Mg2Hg2Te3I2 (space group I-4m2); r2SCAN+rVV10; bulk modulus B_0: 22 GPa
SrCuIn2 (space group Cmcm); DFT-r2SCAN; bulk modulus B_0: 46 GPa